Calculated properties

| formula | symmetry | method | unit cell volume (4 atoms) [Å³] | volume per atom [Å³] |
|---|---|---|---|---|
| TaSiC$_{2}$ | P3m1 | MACE-MPA-0 (machine-learned potential) | 50.28 | 12.57 |